r²SCAN+rVV10 with HSE06 band edges predicts that a vacancy on the bromine sublattice (V_Br) in RbTi2Br9 [P2/c, No. 13] (Wyckoff position 4g (0.29, 0.4, 0.45), in equilibrium with the host's decomposition products) (remark: further charges may be stable) has a ΔE_f(q = +1) with the Fermi energy at the VBM of -0.91 eV and a ΔE_f(q = 0) with the Fermi energy at the VBM of 0.76 eV.
r²SCAN with HSE06 band edges gives an antimony-on-neodymium antisite defect (Sb_Nd) in Ba2NdSbO6 [R-3, No. 148] (in the growth limit that most favours this defect) a ΔE_f(q = +2) with the Fermi energy at the VBM of -5.27 eV, a ΔE_f(q = +1) with the Fermi energy at the VBM of -1.89 eV, a ΔE_f(q = 0) with the Fermi energy at the VBM of 0.64 eV, a ΔE_f(q = -1) with the Fermi energy at the VBM of 5.63 eV, a ΔE_f(q = -2) with the Fermi energy at the VBM of 9.68 eV and a ΔE_f(q = -3) with the Fermi energy at the VBM of 14.78 eV.
r²SCAN+rVV10 with HSE06 band edges gives an iodine-on-phosphorus antisite defect (I_P) in Ca8AsP3I4 [R-3m, No. 166] (in the growth limit that most favours this defect) (remark: further charges may be stable) a ΔE_f(q = +2) with the Fermi energy at the VBM of -2.84 eV, a ΔE_f(q = +1) with the Fermi energy at the VBM of -0.80 eV and a ΔE_f(q = 0) with the Fermi energy at the VBM of 1.42 eV.
r²SCAN with HSE06 band edges gives F on O's site in AgZn2GaO4 [I-42m] (in equilibrium with the phases into which the crystal would decompose) a ΔE_f(q = +1) with the Fermi energy at the VBM of -0.34 eV and a ΔE_f(q = 0) with the Fermi energy at the VBM of 1.28 eV.
r²SCAN+rVV10 with HSE06 band edges predicts that Tb on Te's site in Te2SO7 [Pmn21] (in the growth that favours it most) has a ΔE_f(q = -1) with the Fermi energy at the VBM of 3.05 eV.
r²SCAN with HSE06 band edges gives interstitial lutetium (Lu_i) in Lu4Hf3O12 [P-1, No. 2] (in the growth limit that most favours this defect) (remark: further charges may be stable) a ΔE_f(q = +3) with the Fermi energy at the VBM of -7.90 eV and a ΔE_f(q = +2) with the Fermi energy at the VBM of -3.38 eV.
r²SCAN+rVV10 with HSE06 band edges gives a substitutional lithium impurity at the zinc site (Li_Zn) in CsTbZnSe3 [Cmcm, No. 63] (in the growth limit that most favours this defect) (remark: further charges may be stable) a ΔE_f(q = +1) with the Fermi energy at the VBM of 0.87 eV, a ΔE_f(q = 0) with the Fermi energy at the VBM of 0.74 eV and a ΔE_f(q = -1) with the Fermi energy at the VBM of 1.05 eV.
r²SCAN with HSE06 band edges gives a hydrogen interstitial defect (H_i) in Hf2ON2 [P1, No. 1] (in the growth limit that most favours this defect) a ΔE_f(q = +1) with the Fermi energy at the VBM of -1.00 eV and a ΔE_f(q = -1) with the Fermi energy at the VBM of 3.21 eV.
r²SCAN+rVV10 with HSE06 band edges predicts that a vacancy on the tellurium sublattice (V_Te) in Pb3SnTe4 [P4/mmm, No. 123] (Wyckoff 1d, x = 0.5, y = 0.5, z = 0.5, most favourable chemical potentials for this defect) (remark: further charges may be stable) has a ΔE_f(q = +3) with the Fermi energy at the VBM of 1.69 eV, a ΔE_f(q = +2) with the Fermi energy at the VBM of 1.14 eV, a ΔE_f(q = +1) with the Fermi energy at the VBM of 1.46 eV and a ΔE_f(q = 0) with the Fermi energy at the VBM of 1.70 eV.
r²SCAN+rVV10 with HSE06 band edges gives a substitutional nickel impurity at the tungsten site (Ni_W) in tungstenite (WS2) [P6_3/mmc, No. 194] (in the growth limit that most favours this defect) a ΔE_f(q = -4) with the Fermi energy at the VBM of 8.82 eV.
r²SCAN with HSE06 band edges gives Al on Si's site in CdSiP2 [I-42d] (in the growth that favours it most) (remark: further charges may be stable) a ΔE_f(q = +1) with the Fermi energy at the VBM of 1.06 eV and a ΔE_f(q = -1) with the Fermi energy at the VBM of 1.24 eV.
r²SCAN+rVV10 with HSE06 band edges gives a vacancy on the selenium sublattice (V_Se) in InSe3 [P1, No. 1] (1a site (0.98, 0.73, 0.35), most favorable growth conditions for the defect) (remark: further charges may be stable) a ΔE_f(q = +2) with the Fermi energy at the VBM of 0.15 eV, a ΔE_f(q = +1) with the Fermi energy at the VBM of 0.24 eV, a ΔE_f(q = 0) with the Fermi energy at the VBM of 0.51 eV, a ΔE_f(q = -1) with the Fermi energy at the VBM of 1.80 eV and a ΔE_f(q = -3) with the Fermi energy at the VBM of 4.05 eV.